r2SCAN predicts that YScGa3 (Cmcm) has a main component Vzz of the EFG tensor at Y of -1.99 ×10²¹ V/m², an Y quadrupolar asymmetry parameter ηQ of 0.51, a main component Vzz of the EFG tensor at Sc of -1.27 ×10²¹ V/m², a Sc quadrupolar asymmetry parameter ηQ of 0.12, a Sc quadrupolar coupling constant CQ (absolute value) of 6.78 MHz and a highest Sc NQR frequency of 1.45 MHz.

r2SCAN gives tetragonal As1 Ge1 Rh2 Sr1 (No. 107) a main component Vzz of the EFG tensor at Sr of -3.19 ×10²¹ V/m², a Sr quadrupolar asymmetry parameter ηQ of 0.00, a Sr quadrupolar coupling constant CQ (absolute value) of 23.5 MHz, a highest Sr NQR frequency of 3.92 MHz, a main component Vzz of the EFG tensor at Rh of -1.69 ×10²¹ V/m² and a Rh quadrupolar asymmetry parameter ηQ of 0.24.